Simulation summary

| formula | symmetry | theory | result |
|---|---|---|---|
| Ba4 Na1 O12 Re3 | Im-3m | r2SCAN meta-GGA | rhenium electric field gradient (EFG) asymmetry parameter 0.00; size of the Re NMR quadrupolar coupling CQ 1332 MHz; Re NQR frequency ν_NQR (highest line) 400 MHz |
| Pt8 Si1 | I4/mmm | r2SCAN meta-GGA | silicon electric field gradient (EFG) asymmetry parameter 0.00 |
| Hf2TaN4 | Fd-3m | r2SCAN meta-GGA | nitrogen electric field gradient (EFG) asymmetry parameter 0.00; size of the N NMR quadrupolar coupling CQ 0.258 MHz; N NQR frequency ν_NQR (highest line) 0.194 MHz |
| LaPdAuSn2 | I-4m2 | r2SCAN meta-GGA | lanthanum electric field gradient (EFG) asymmetry parameter 0.00; zz component of the Pd electric-field-gradient tensor in its principal axis system -1.60 ×10²¹ V/m²; palladium electric field gradient (EFG) asymmetry parameter 0.00 |